Simulation summary

r²SCAN shifted to the HSE06 gap gives Li4 O18 (P2_1/c) a n_∞ of 2.17, an optical permittivity ε_opt of 4.71, a refractive index at 589 nm of 0.62, a double refraction at long wavelengths of 0.374, a birefringence value (Δn) at λ = 589 nm of 0.271 and an energy at which direct absorption first reaches 1 per micrometre of 1.05 eV.
r²SCAN+U+rVV10 shifted to the HSE06 gap predicts that I3 K1 Ti1 (P1) has a n_∞ of 1.96, an optical permittivity ε_opt of 3.86, a refractive index at 589 nm of 2.03, a double refraction at long wavelengths of 0.045, a birefringence value (Δn) at λ = 589 nm of 0.056 and an energy at which direct absorption first reaches 1 per micrometre of 3.51 eV.